DFT results

formula	space group	theory	result
ScCoRu2C	P4/mmm	DFT (r2SCAN)	principal EFG component V_zz at the Sc site -1.31 ×10²¹ V/m²; quadrupole asymmetry parameter for scandium 0.00; unsigned quadrupole coupling constant (QCC) of Sc 6.95 MHz; maximum scandium nuclear quadrupole resonance (NQR) frequency 1.49 MHz; principal EFG component V_zz at the Co site -1.79 ×10²¹ V/m²; quadrupole asymmetry parameter for cobalt 0.00
Ba2TeF2	I4/mmm	r2SCAN+rVV10	principal EFG component V_zz at the F site 0.32 ×10²¹ V/m²; quadrupole asymmetry parameter for fluorine 0.00
Ti3N	R-3c	DFT (r2SCAN)	principal EFG component V_zz at the Ti site -5.90 ×10²¹ V/m²; quadrupole asymmetry parameter for titanium 0.20; unsigned quadrupole coupling constant (QCC) of Ti 35.3 MHz; maximum titanium nuclear quadrupole resonance (NQR) frequency 7.53 MHz; principal EFG component V_zz at the N site -0.31 ×10²¹ V/m²; quadrupole asymmetry parameter for nitrogen 0.00
CaAg2F8	P4/mcc	DFT (r2SCAN)	principal EFG component V_zz at the F site 21.0 ×10²¹ V/m²; quadrupole asymmetry parameter for fluorine 0.08
Mg5Pd2Pt	Pbam	DFT (r2SCAN)	principal EFG component V_zz at the Pd site -2.15 ×10²¹ V/m²; quadrupole asymmetry parameter for palladium 0.66; unsigned quadrupole coupling constant (QCC) of Pd 34.2 MHz; maximum palladium nuclear quadrupole resonance (NQR) frequency 9.58 MHz
SrLaCu4	Pmmm	DFT (r2SCAN)	principal EFG component V_zz at the Sr site -1.28 ×10²¹ V/m²; quadrupole asymmetry parameter for strontium 0.20; unsigned quadrupole coupling constant (QCC) of Sr 9.46 MHz; maximum strontium nuclear quadrupole resonance (NQR) frequency 1.57 MHz; principal EFG component V_zz at the La site -4.50 ×10²¹ V/m²; quadrupole asymmetry parameter for lanthanum 0.03
K6CuSi2O8	P-1	r2SCAN+U	principal EFG component V_zz at the Cu site -3.23 ×10²¹ V/m²; quadrupole asymmetry parameter for copper 0.69; unsigned quadrupole coupling constant (QCC) of Cu 17.2 MHz; maximum copper nuclear quadrupole resonance (NQR) frequency 9.26 MHz; principal EFG component V_zz at the Si site 2.76 ×10²¹ V/m²; quadrupole asymmetry parameter for silicon 0.40
spinel MnCr2O4	-	r2SCAN+U	principal EFG component V_zz at the Mn site 0.00 ×10²¹ V/m²; principal EFG component V_zz at the Cr site -2.07 ×10²¹ V/m²; quadrupole asymmetry parameter for chromium 0.00; unsigned quadrupole coupling constant (QCC) of Cr 7.52 MHz; maximum chromium nuclear quadrupole resonance (NQR) frequency 3.76 MHz; principal EFG component V_zz at the O site -0.163 ×10²¹ V/m²
CaCuAg2Al2	Cmmm	DFT (r2SCAN)	principal EFG component V_zz at the Ca site -1.02 ×10²¹ V/m²; quadrupole asymmetry parameter for calcium 0.86; unsigned quadrupole coupling constant (QCC) of Ca 1.00 MHz; maximum calcium nuclear quadrupole resonance (NQR) frequency 0.198 MHz; principal EFG component V_zz at the Cu site 0.33 ×10²¹ V/m²; quadrupole asymmetry parameter for copper 0.84
LaCu2Al	R-3m	DFT (r2SCAN)	principal EFG component V_zz at the La site -8.58 ×10²¹ V/m²; quadrupole asymmetry parameter for lanthanum 0.00; unsigned quadrupole coupling constant (QCC) of La 42.7 MHz; maximum lanthanum nuclear quadrupole resonance (NQR) frequency 9.16 MHz; principal EFG component V_zz at the Cu site 6.92 ×10²¹ V/m²; quadrupole asymmetry parameter for copper 0.00
BaPdAs	P6_3/mmc	r2SCAN+rVV10	principal EFG component V_zz at the Ba site -7.79 ×10²¹ V/m²; quadrupole asymmetry parameter for barium 0.00; unsigned quadrupole coupling constant (QCC) of Ba 44.5 MHz; maximum barium nuclear quadrupole resonance (NQR) frequency 22.2 MHz; principal EFG component V_zz at the As site -14.0 ×10²¹ V/m²; quadrupole asymmetry parameter for arsenic 0.00
Ti2ZnSb3	P-4m2	DFT (r2SCAN)	principal EFG component V_zz at the Ti site 0.39 ×10²¹ V/m²; quadrupole asymmetry parameter for titanium 0.61; unsigned quadrupole coupling constant (QCC) of Ti 2.34 MHz; maximum titanium nuclear quadrupole resonance (NQR) frequency 0.482 MHz
NaPb2ScO6	R3	DFT (r2SCAN)	principal EFG component V_zz at the Na site 0.79 ×10²¹ V/m²; quadrupole asymmetry parameter for sodium 0.00; unsigned quadrupole coupling constant (QCC) of Na 1.97 MHz; maximum sodium nuclear quadrupole resonance (NQR) frequency 0.987 MHz; principal EFG component V_zz at the Sc site 1.95 ×10²¹ V/m²; quadrupole asymmetry parameter for scandium 0.00
C13H17BrCl2N2OPtS	P-1	r2SCAN+rVV10	principal EFG component V_zz at the O site 15.2 ×10²¹ V/m²; quadrupole asymmetry parameter for oxygen 0.09; unsigned quadrupole coupling constant (QCC) of O 9.41 MHz; maximum oxygen nuclear quadrupole resonance (NQR) frequency 2.82 MHz; principal EFG component V_zz at the S site -8.17 ×10²¹ V/m²; quadrupole asymmetry parameter for sulfur 0.60
Mg16GaAl12	Cm	DFT (r2SCAN)	principal EFG component V_zz at the Ga site 2.75 ×10²¹ V/m²; quadrupole asymmetry parameter for gallium 0.45; unsigned quadrupole coupling constant (QCC) of Ga 11.4 MHz; maximum gallium nuclear quadrupole resonance (NQR) frequency 5.86 MHz
RbTlHfBr6	P-31c	r2SCAN+rVV10	principal EFG component V_zz at the Rb site 1.75 ×10²¹ V/m²; quadrupole asymmetry parameter for rubidium 0.00; unsigned quadrupole coupling constant (QCC) of Rb 5.64 MHz; maximum rubidium nuclear quadrupole resonance (NQR) frequency 2.82 MHz; principal EFG component V_zz at the Tl site 5.92 ×10²¹ V/m²; quadrupole asymmetry parameter for thallium 0.00
Tl(HF)2(AsF6)	C2/m	DFT (r2SCAN)	principal EFG component V_zz at the Tl site -5.15 ×10²¹ V/m²; quadrupole asymmetry parameter for thallium 0.96; principal EFG component V_zz at the As site 2.36 ×10²¹ V/m²; quadrupole asymmetry parameter for arsenic 0.53; unsigned quadrupole coupling constant (QCC) of As 17.7 MHz; maximum arsenic nuclear quadrupole resonance (NQR) frequency 9.26 MHz
Li2Sn5Cl12	C2/m	r2SCAN+rVV10	principal EFG component V_zz at the Li site -0.031 ×10²¹ V/m²; quadrupole asymmetry parameter for lithium 0.08; unsigned quadrupole coupling constant (QCC) of Li 0.030 MHz; maximum lithium nuclear quadrupole resonance (NQR) frequency 0.015 MHz
Fe2CoNiN	P4/mmm	DFT (r2SCAN)	principal EFG component V_zz at the Ni site 1.93 ×10²¹ V/m²; quadrupole asymmetry parameter for nickel 0.00; unsigned quadrupole coupling constant (QCC) of Ni 7.55 MHz; maximum nickel nuclear quadrupole resonance (NQR) frequency 3.77 MHz; principal EFG component V_zz at the N site 0.10 ×10²¹ V/m²; quadrupole asymmetry parameter for nitrogen 0.00
NbSeSBr2	P-1	r2SCAN+rVV10	principal EFG component V_zz at the Nb site 7.85 ×10²¹ V/m²; quadrupole asymmetry parameter for niobium 0.17; unsigned quadrupole coupling constant (QCC) of Nb 60.7 MHz; maximum niobium nuclear quadrupole resonance (NQR) frequency 10.1 MHz; principal EFG component V_zz at the Se site 42.5 ×10²¹ V/m²; quadrupole asymmetry parameter for selenium 0.26
Cs2AgNbSe4	Fddd	r2SCAN+rVV10	principal EFG component V_zz at the Cs site 1.65 ×10²¹ V/m²; quadrupole asymmetry parameter for cesium 0.38; unsigned quadrupole coupling constant (QCC) of Cs 0.137 MHz; maximum cesium nuclear quadrupole resonance (NQR) frequency 0.029 MHz; principal EFG component V_zz at the Ag site -4.44 ×10²¹ V/m²; quadrupole asymmetry parameter for silver 0.21
YPd2AgGa2	P-3m1	DFT (r2SCAN)	principal EFG component V_zz at the Ag site 3.26 ×10²¹ V/m²; quadrupole asymmetry parameter for silver 0.00; principal EFG component V_zz at the Ga site 7.82 ×10²¹ V/m²; quadrupole asymmetry parameter for gallium 0.00; unsigned quadrupole coupling constant (QCC) of Ga 32.3 MHz; maximum gallium nuclear quadrupole resonance (NQR) frequency 16.2 MHz
WRh3Ga2	P4/mmm	DFT (r2SCAN)	principal EFG component V_zz at the W site 7.99 ×10²¹ V/m²; quadrupole asymmetry parameter for tungsten 0.00; principal EFG component V_zz at the Ga site -1.85 ×10²¹ V/m²; quadrupole asymmetry parameter for gallium 0.00; unsigned quadrupole coupling constant (QCC) of Ga 7.67 MHz; maximum gallium nuclear quadrupole resonance (NQR) frequency 3.83 MHz
Ti2Co2Zn	P4/mbm	DFT (r2SCAN)	principal EFG component V_zz at the Ti site 3.62 ×10²¹ V/m²; quadrupole asymmetry parameter for titanium 0.19; unsigned quadrupole coupling constant (QCC) of Ti 21.6 MHz; maximum titanium nuclear quadrupole resonance (NQR) frequency 4.62 MHz; principal EFG component V_zz at the Co site 3.86 ×10²¹ V/m²; quadrupole asymmetry parameter for cobalt 0.07